Computed values

| crystal | symmetry | functional | cell volume V [Å³] | number of atoms in the cell | volume per atom [Å³] |
|---|---|---|---|---|---|
| LuScOsAu | P4/nmm, #129 | DFT (r2SCAN) | 149.5 | 8 | 18.69 |